r²SCAN gives BaThCuZnSi2 (space group P21/m) a modulus of rigidity (G) of 45 GPa and a Young's modulus of elasticity of 112 GPa. r²SCAN gives SrI2·H2O (space group Pnma) a modulus of rigidity (G) of 8.8 GPa, a Young's modulus of elasticity of 21.9 GPa, a Poisson ratio of 0.25, a density ρ of 4.18 g/cm3, an incompressibility K of 10.3 GPa and a universal elastic anisotropy (AU) of 2.6. r²SCAN predicts that NbRhZn (space group P-62m) has a modulus of rigidity (G) of 61.0 GPa, a Young's modulus of elasticity of 166 GPa, a Poisson ratio of 0.36, a density ρ of 9.63 g/cm3, an incompressibility K of 196 GPa and a universal elastic anisotropy (AU) of 0.25. r²SCAN gives CaRh3SnSi (space group P-6m2) a modulus of rigidity (G) of 62.0 GPa, a Young's modulus of elasticity of 162 GPa, a Poisson ratio of 0.31, a density ρ of 7.59 g/cm3, an incompressibility K of 133 GPa and a universal elastic anisotropy (AU) of 0.28. r²SCAN predicts that Ho3RhO6 (space group R-3) has a modulus of rigidity (G) of 54 GPa and a Young's modulus of elasticity of 146 GPa. r²SCAN predicts that CaRu2GeC (space group Cmcm) has a modulus of rigidity (G) of 55.7 GPa, a Young's modulus of elasticity of 149 GPa, a Poisson ratio of 0.34, a density ρ of 6.90 g/cm3, an incompressibility K of 152 GPa and a universal elastic anisotropy (AU) of 0.64. r²SCAN gives V3GaN (space group Cmcm) a modulus of rigidity (G) of 95.3 GPa, a Young's modulus of elasticity of 238 GPa, a Poisson ratio of 0.25, a density ρ of 6.64 g/cm3, an incompressibility K of 154 GPa and a universal elastic anisotropy (AU) of 0.79. Measurements on IrO2 (P42/mnm) find a density of 11.7 g/cm³. r²SCAN predicts that pyrite IrO2 has a modulus of rigidity (G) of 159 GPa, a Young's modulus of elasticity of 409 GPa, a Poisson ratio of 0.29, a density ρ of 12.8 g/cm3, an incompressibility K of 322 GPa and a universal elastic anisotropy (AU) of 0.10. PBEsol gives Pd3Te2 (space group R32) a modulus of rigidity (G) of 34 GPa and a Young's modulus of elasticity of 92 GPa. r²SCAN predicts that ZrTaAl6 (space group P4/mmm) has a modulus of rigidity (G) of 106 GPa, a Young's modulus of elasticity of 247 GPa, a Poisson ratio of 0.17, a density ρ of 5.45 g/cm3, an incompressibility K of 125 GPa and a universal elastic anisotropy (AU) of 0.29. r²SCAN predicts that Cr5Ge3C (space group P6_3/mcm) has a modulus of rigidity (G) of 72.4 GPa, a Young's modulus of elasticity of 162 GPa, a Poisson ratio of 0.12, a density ρ of 6.94 g/cm3, an incompressibility K of 69.7 GPa and a universal elastic anisotropy (AU) of 0.14. In the lab, Er2SiO5 (C2/c) shows a density of 6.8 g/cm³. r²SCAN gives Er2SiO5 (space group P2_1/c) a modulus of rigidity (G) of 60.3 GPa, a Young's modulus of elasticity of 159 GPa, a Poisson ratio of 0.32, a density ρ of 7.57 g/cm3, an incompressibility K of 140 GPa and a universal elastic anisotropy (AU) of 1.1. r²SCAN+rVV10 predicts that Y7FeI12 (space group R-3) has a modulus of rigidity (G) of 14.4 GPa, a Young's modulus of elasticity of 35.3 GPa, a Poisson ratio of 0.23, a density ρ of 5.02 g/cm3, an incompressibility K of 21.8 GPa and a universal elastic anisotropy (AU) of 0.12. Experiment gives Fe2O3 (R-3c) a shear modulus of 91 GPa, a Young's modulus of 275 GPa (hematite), a Poisson's ratio of 0.28 (hematite, isotropic polycrystalline average), a density of 5.3 g/cm³ (haematite, specific gravity) and a bulk modulus of 206.6 GPa (hematite, 298 K, adiabatic). r²SCAN+U gives hematite (Fe2O3) a modulus of rigidity (G) of 92.8 GPa, a Young's modulus of elasticity of 243 GPa, a Poisson ratio of 0.31, a density ρ of 5.23 g/cm3, an incompressibility K of 214 GPa and a universal elastic anisotropy (AU) of 0.12. r²SCAN predicts that Ta5Mo2C5 (space group I4/mmm) has a modulus of rigidity (G) of 184.3 GPa and a Young's modulus of elasticity of 462 GPa. r²SCAN+U gives MnNb3O8 (space group Cm) a modulus of rigidity (G) of 48.7 GPa, a Young's modulus of elasticity of 133 GPa, a Poisson ratio of 0.37, a density ρ of 4.65 g/cm3, an incompressibility K of 164 GPa and a universal elastic anisotropy (AU) of 1.2. r²SCAN gives Ca3C3S (space group P1) a modulus of rigidity (G) of 31.6 GPa, a Young's modulus of elasticity of 81.9 GPa, a Poisson ratio of 0.29, a density ρ of 2.55 g/cm3, an incompressibility K of 63.7 GPa and a universal elastic anisotropy (AU) of 4.2. r²SCAN predicts that SrMg6Au4 (space group P-6m2) has a modulus of rigidity (G) of 22.4 GPa, a Young's modulus of elasticity of 60.3 GPa, a Poisson ratio of 0.34, a density ρ of 7.32 g/cm3, an incompressibility K of 64.6 GPa and a universal elastic anisotropy (AU) of 0.31. r²SCAN predicts that SrNiIn5 (space group P4/mmm) has a modulus of rigidity (G) of 27.7 GPa, a Young's modulus of elasticity of 70.7 GPa, a Poisson ratio of 0.28, a density ρ of 7.14 g/cm3, an incompressibility K of 52.8 GPa and a universal elastic anisotropy (AU) of 0.34. r²SCAN gives Cs2W3O9(TeO3) (space group P6_3) a modulus of rigidity (G) of 29.6 GPa, a Young's modulus of elasticity of 75.7 GPa, a Poisson ratio of 0.28, a density ρ of 6.45 g/cm3, an incompressibility K of 45.7 GPa and a universal elastic anisotropy (AU) of 1.8. r²SCAN gives Ba6RhAu2S (space group R3) a modulus of rigidity (G) of 9.1 GPa, a Young's modulus of elasticity of 24.3 GPa, a Poisson ratio of 0.34, a density ρ of 5.45 g/cm3, an incompressibility K of 25.4 GPa and a universal elastic anisotropy (AU) of 0.12. r²SCAN+rVV10 gives C9H8CuN4O3 (space group P-1) a modulus of rigidity (G) of 7.7 GPa, a Young's modulus of elasticity of 19.9 GPa, a Poisson ratio of 0.29, a density ρ of 1.81 g/cm3, an incompressibility K of 12.6 GPa and a universal elastic anisotropy (AU) of 4.0. r²SCAN gives ZnZr6N4 (space group Cmcm) a modulus of rigidity (G) of 109 GPa and a Young's modulus of elasticity of 275 GPa. r²SCAN predicts that BaZn3(CO3)4 (space group R32) has a modulus of rigidity (G) of 27.7 GPa, a Young's modulus of elasticity of 76.6 GPa, a Poisson ratio of 0.38, a density ρ of 4.34 g/cm3, an incompressibility K of 103 GPa and a universal elastic anisotropy (AU) of 0.51. When TiS (P63/mmc) is measured, the density is 4.46 g/cm³. r²SCAN predicts that NiAs-type TiS has a modulus of rigidity (G) of 82.2 GPa, a Young's modulus of elasticity of 208 GPa, a Poisson ratio of 0.26, a density ρ of 4.48 g/cm3, an incompressibility K of 143 GPa and a universal elastic anisotropy (AU) of 2.5. r²SCAN+U predicts that CaLaCrWO6 (space group Pc) has a modulus of rigidity (G) of 71.0 GPa, a Young's modulus of elasticity of 189 GPa, a Poisson ratio of 0.33, a density ρ of 7.06 g/cm3, an incompressibility K of 187 GPa and a universal elastic anisotropy (AU) of 0.94. r²SCAN gives Hf3Fe2Zn (space group P4/mmm) a modulus of rigidity (G) of 64.3 GPa, a Young's modulus of elasticity of 166 GPa, a Poisson ratio of 0.29, a density ρ of 12 g/cm3, an incompressibility K of 134 GPa and a universal elastic anisotropy (AU) of 0.03. r²SCAN predicts that Ti5WZn4 (space group P4/mmm) has a modulus of rigidity (G) of 60.2 GPa, a Young's modulus of elasticity of 156 GPa, a Poisson ratio of 0.30, a density ρ of 7.29 g/cm3, an incompressibility K of 127 GPa and a universal elastic anisotropy (AU) of 1.6. r²SCAN predicts that La3Rh2Ir7 (space group R-3m) has a modulus of rigidity (G) of 60.1 GPa, a Young's modulus of elasticity of 164 GPa, a Poisson ratio of 0.36, a density ρ of 14.8 g/cm3, an incompressibility K of 196 GPa and a universal elastic anisotropy (AU) of 0.77. r²SCAN gives Li2Si3O7 (space group Pbcm) a modulus of rigidity (G) of 46.1 GPa, a Young's modulus of elasticity of 115 GPa, a Poisson ratio of 0.24, a density ρ of 2.44 g/cm3, an incompressibility K of 73.9 GPa and a universal elastic anisotropy (AU) of 0.37. r²SCAN gives La2Rh2Zn15 (space group R-3m) a modulus of rigidity (G) of 44.7 GPa, a Young's modulus of elasticity of 116 GPa, a Poisson ratio of 0.29, a density ρ of 7.92 g/cm3, an incompressibility K of 93.3 GPa and a universal elastic anisotropy (AU) of 0.17. r²SCAN+rVV10 predicts that SrSnTe2 (space group P4/mmm) has a modulus of rigidity (G) of 22.8 GPa, a Young's modulus of elasticity of 57.8 GPa, a Poisson ratio of 0.27, a density ρ of 5.54 g/cm3, an incompressibility K of 41.1 GPa and a universal elastic anisotropy (AU) of 2.6.